Simulation summary

SnCo2Sc8 (C2/m, #12) by DFT (r2SCAN) → electrons per atom (filled shells, Sc 3d) 1.9, band centre from the Fermi level (filled shells, Sc 3d) -1.41 eV, electrons per atom (filled shells, Co 3d) 7.9, band centre from the Fermi level (filled shells, Co 3d) -1.97 eV, electrons per atom (filled shells, Sn 5s) 1.4, band centre from the Fermi level (filled shells, Sn 5s) -7.88 eV
Ga4GeSb2Te (I-42m), Si on Ga's site by r²SCAN+rVV10 with HSE06 band edges (remark: further charges may be stable) → transition level above valence band (+1/-1) 0.88 eV, transition level below conduction band (+1/-1) 0.03 eV
AlSr2BaO4F (I4/mcm, #140), sulfur on the fluorine site by r²SCAN with HSE06 band edges → zero phonon line (electron capture at charge 0) 5.09 eV, relaxation energy (electron capture at charge 0) 0.76 eV, mean phonon energy (electron capture at charge 0) 47 meV, lower bound on the Huang Rhys factor (electron capture at charge 0) 16.1, classical barrier to nonradiative capture (electron capture at charge 0) 6.17 eV, emission peak if radiative (electron capture at charge 0) 4.33 eV
ZnPdBaAs2 (I-4m2, #119) by DFT (r2SCAN) → volume 22.3 Å³ per atom